We ran DFT-r2SCAN on Hf1 Nb1 Pt4 (C2/m, no. 12) and found that its real relative permittivity (n² − k²) at 633 nm is 16 and its ε″(633 nm) is 15.
We ran DFT-r2SCAN on Au2 Mg5 Zn1 (Pbam, no. 55) and found that its real relative permittivity (n² − k²) at 633 nm is -24 and its ε″(633 nm) is 15.
We ran DFT-r2SCAN on Ca2AgNiN2 (Pmmm) and found that its real relative permittivity (n² − k²) at 633 nm is 6.0 and its ε″(633 nm) is 4.5.
We ran DFT-r2SCAN on Pd1 Pt1 Sb1 (Pnma, no. 62) and found that its real relative permittivity (n² − k²) at 633 nm is -2.2 and its ε″(633 nm) is 15.
We ran DFT-r2SCAN on C2 Ge1 Nb4 P1 (P-6m2, no. 187) and found that its real relative permittivity (n² − k²) at 633 nm is 2.3 and its ε″(633 nm) is 20.
When Eu1 Ge1 (Cmcm, no. 63) is calculated with DFT-r2SCAN, the real relative permittivity (n² − k²) at 633 nm is 8.8 and the ε″(633 nm) is 9.5.
We ran DFT-r2SCAN on Mo4 Rh1 Zr9 (P63/mmc, no. 194) and found that its real relative permittivity (n² − k²) at 633 nm is -4.9 and its ε″(633 nm) is 28.
We ran DFT-r2SCAN on Ag3 In4 Pd1 Sr2 (P-4m2, no. 115) and found that its real relative permittivity (n² − k²) at 633 nm is -15 and its ε″(633 nm) is 10.
When La2Ni3Si (P63/mmc) is calculated with DFT-r2SCAN, the real relative permittivity (n² − k²) at 633 nm is 1.3 and the ε″(633 nm) is 30.
We ran DFT-r2SCAN on Ca2 Mg1 Pt2 (C2/c, no. 15) and found that its real relative permittivity (n² − k²) at 633 nm is -3.1 and its ε″(633 nm) is 15.
When Rh1 Sc3 Te2 Zr3 (P-62m, no. 189) is calculated with DFT-r2SCAN, the real relative permittivity (n² − k²) at 633 nm is -1.4 and the ε″(633 nm) is 21.
When In1 Zn2 Zr2 (Cmmm, no. 65) is calculated with DFT-r2SCAN, the real relative permittivity (n² − k²) at 633 nm is 2.7 and the ε″(633 nm) is 20.
When Nb12 Sb3 Sn1 (Pmmm, no. 47) is calculated with DFT-r2SCAN, the real relative permittivity (n² − k²) at 633 nm is 3.8 and the ε″(633 nm) is 27.
When As1 Ni1 O1 Si1 (P4/nmm, no. 129) is calculated with DFT-r2SCAN, the real relative permittivity (n² − k²) at 633 nm is 4.4 and the ε″(633 nm) is 16.
When Zr3Rh4Sn (Pm) is calculated with DFT-r2SCAN, the real relative permittivity (n² − k²) at 633 nm is 7.3 and the ε″(633 nm) is 20.
When Ti2GaC MAX phase (P63/mmc, no. 194) is calculated with DFT-r2SCAN, the real relative permittivity (n² − k²) at 633 nm is 5.1 and the ε″(633 nm) is 21.
When Ba2MgSbO6 (Fm-3m) is calculated with DFT-r2SCAN, the real relative permittivity (n² − k²) at 633 nm is 1.8 and the ε″(633 nm) is 0.21.
When Ge1 S1 Y1 (I4/mmm, no. 139) is calculated with DFT-r2SCAN, the real relative permittivity (n² − k²) at 633 nm is -2.4 and the ε″(633 nm) is 4.5.
We ran DFT-r2SCAN on VRhB3 (Cmcm) and found that its real relative permittivity (n² − k²) at 633 nm is 4.2 and its ε″(633 nm) is 24.
We ran DFT-r2SCAN on BaAuAl2 (R-3m) and found that its real relative permittivity (n² − k²) at 633 nm is -0.36 and its ε″(633 nm) is 8.1.
When Hf2 P1 Pt1 (P21/m, no. 11) is calculated with DFT-r2SCAN, the real relative permittivity (n² − k²) at 633 nm is 4.1 and the ε″(633 nm) is 15.
When Cl6 N1 Sc4 (Pbam, no. 55) is calculated with DFT-r2SCAN, the real relative permittivity (n² − k²) at 633 nm is 4.6 and the ε″(633 nm) is 7.7.
When Ag2 Ca1 S4 Te1 (Imma, no. 74) is calculated with DFT-r2SCAN, the real relative permittivity (n² − k²) at 633 nm is 11 and the ε″(633 nm) is 14.
When In1 Nb12 Pd3 (Pmmm, no. 47) is calculated with DFT-r2SCAN, the real relative permittivity (n² − k²) at 633 nm is -7.7 and the ε″(633 nm) is 32.